Simulation summary

compound	symmetry	method	remark	result
NaGaH4	Ama2	r2SCAN	-	total spin moment per formula unit 0.00 μB
CaPuO4	R-3m	r²SCAN+U	-	magnetic moment 0.00 μB/formula unit
CaCo2Os2B4	P-4	PBE	-	total spin moment per formula unit 0.00 μB
PbCa2CuSi2O8	P-3m1	HSE06	another spin order may be lower	total magnetic moment 1.00 μB per formula unit
LiCu2Sn	P63/mmc	r2SCAN	-	total spin moment per formula unit 0.00 μB
Ti11OsB24	R-3m	r2SCAN	-	total spin moment per formula unit 0.00 μB
W3Te4	R-3	r²SCAN+rVV10	-	net magnetic moment 0.00 μB per formula unit
Cs3Li2CuTe3	Cmme	HSE06+D3	-	net magnetic moment 0.00 μB per formula unit
Hg5Bi2	R-3m	r²SCAN+rVV10	-	magnetic moment per formula unit 0.00 μB
Mn3SnO8	R-3m	r²SCAN+U	-	net magnetic moment 0.00 μB per formula unit
K2FeSe2	Ibam	LDA	other calculations of this phase find no net moment	net moment 4.0 μB/formula unit
Ba4CuZn3Si19	R3c	r2SCAN	-	magnetic moment per formula unit 0.00 μB
HoTl3	Pm-3m	PBEsol+U	other calculations of this phase find no net moment	total magnetic moment 4.12 μB per formula unit
KFeMo2O8	C2/c	r²SCAN+U	-	magnetic moment per formula unit 0.00 μB
CuAu2TaTe4	P-42c	r2SCAN	-	net magnetisation per formula unit 0.00 μ_B
MnNi	Pmma	LDA	-	total spin moment 0.00 μB per formula unit
KZnAs	P-6m2	r2SCAN	-	net moment 0.00 μB/formula unit
FePbGe	P42/mcm	MS-PBEl	another spin order may be lower	total spin moment 2.45 μB/formula unit
AuSn3Se2	P-3m1	r²SCAN+rVV10	-	magnetic moment 0.00 μB per formula unit
Sr2InIrO6	P21/c	r2SCAN	-	total magnetic moment per formula unit 0.00 μB
Fe2CoSn3	Cmmm	PBE	-	net moment per formula unit 0.00 μB
KFe4Sb12 skutterudite	-	r2SCAN	-	magnetic moment 0.00 μB/formula unit
Cu2CoO3	Pmmn	r2SCAN	other calculations of this phase find no net moment	total magnetic moment 1.62 μB/formula unit
K5Au4O8F	P4/m	r2SCAN	-	net moment per formula unit 0.00 μB
Ca5O(O2)4	R-3m	HSE06	-	net moment 0.00 μB/formula unit
CaRu2B2	I4/mmm	r2SCAN	-	net magnetisation per formula unit 0.00 μ_B
Fe5In	P-3m1	r2SCAN	another spin order may be lower	total magnetization 13.07 μB per formula unit
Ti3FeO6	Cmc21	r2SCAN	another spin order may be lower	magnetic moment 2.0 μB/formula unit
CsCd2PBr2	P-4m2	r2SCAN	-	total spin moment per formula unit 0.00 μB
MnW18S35	P3m1	r²SCAN+rVV10	-	magnetic moment 0.00 μB per formula unit
ZnIrF6	R-3	LDA	doubtful: the smearing may have much effect on the result	total magnetic moment 0.85 μB per formula unit
YZrNi2	Amm2	r2SCAN	-	net magnetisation per formula unit 0.00 μ_B